Computed values

Crystal; Space group; System; Theory; Remark; Result
Mg4 Y1 Zn2; Cmmm; -; r²SCAN; -; formation energy from the elements -0.18 eV atom⁻¹
Cd1 F1 Na2 O4 P1; Pnma; -; r²SCAN; -; "energy above the convex hull 0.0 meV/atom; cohesive energy Ec 4.48 eV atom⁻¹; density ρ 4.02 g/cc"
PbNbF6; C2/m; -; r²SCAN; -; "Nb spin moment magnitude (with SOC) 0.48 μ_B; total spin moment M_spin with spin–orbit coupling (SOC) 0.99 μB per formula unit"
Bi3AlS6; Cmc21; -; r²SCAN+rVV10; -; "modulus of rigidity 20.1 GPa; tensile modulus 54.3 GPa; Poisson's ratio ν 0.35; density ρ 5.77 g/cc; bulk modulus 59.4 GPa; AU 0.39"
Al5 Sb3 Te3; Pmm2; -; r²SCAN and r²SCAN+rVV10; -; "n (E ∥ a) 2.914; n (E ∥ b) 2.919; nc 2.908"
Te3 Ti2(10-10) slab; R-3; outermost layer Te3 Ti2, subsurface Te3 Ti2; r²SCAN+rVV10; -; surface energy σ 0.78 J/m2
ordered In0.75Al0.25Sb0.25P0.25As0.5; Cm; -; GGA-PBEsol; without LO-TO splitting; ω_max(Γ) 361 cm-1
Cd1 Cl6 Rh1; R-3; -; r²SCAN; -; volume per atom 22.5 Å³ per atom
Nb2 Rh9 V1; P4/mmm; -; r²SCAN; -; "ratio of absorption cross-section to particle volume for a small sphere suspended in water at wavelengths of 400 to 700 nm 6.3 μm²/μm³; ratio of absorption cross-section to particle volume for a small sphere suspended in water at wavelengths of 700 to 1350 nm 2.3 μm²/μm³"
Co1 F7 Ni1 Sc1; P21/c; -; r²SCAN+U; -; "density ρ 4.04 g/cc; E_hull (compound itself excluded from the hull) 24 meV/atom"
La2 Ni2 Te1; P-6m2; -; r²SCAN+rVV10; -; "modulus of rigidity 16.8 GPa; tensile modulus 46.7 GPa; Poisson's ratio ν 0.39; density ρ 6.97 g/cc; bulk modulus 73.2 GPa; AU 1.1"
Al1 Au1 Se4 Ti1; I-4; constrained to the AgAlTiSe4 lattice; optB88-vdW; -; calculated band gap Eg 0.83 eV